- Pb12S10TeSe (space group C2/m): r²SCAN atomic volume 27.6 Å^3/atom
- CaMnTc2O6 (space group P42/nmc): r2SCAN linear response Weiss constant θ from linear-response Jij -611 K
- CaPd2Ti (space group No. 123): r²SCAN interband ε2 at 0.5 eV 24, interband ε2 at 0.75 eV 45, interband ε2 at 1 eV 48, interband ε2 at 1.25 eV 22, interband ε2 at 1.5 eV 20, interband ε2 at 2 eV 14
- C4MoV4 (001) surface (space group No. 87): r²SCAN E_vac − EF 4.19 eV
- tetragonal double perovskite CdO6Sr2W: r²SCAN (remark: has imaginary modes) lowest phonon frequency ω_min (imaginary shown as negative) -85 cm⁻¹, max. phonon frequency 839 cm⁻¹
- Hf4BN3 (space group R-3m): r²SCAN bulk modulus B 244 GPa
- BrHgI (space group No. 36), pressure: 4 GPa: r²SCAN optical absorption threshold at 10 per micron 2.394 eV, optical reflectivity at a wavelength of 589 nm 26.38 %, refractive index at 589 nm 3.105, 589 nm extinction coefficient 0.132, refractive index at 193 nm 2.295, 193 nm extinction coefficient 1.514
- Ti3OsB4 (space group Pmmm): r²SCAN calculated band gap Eg 0.00 eV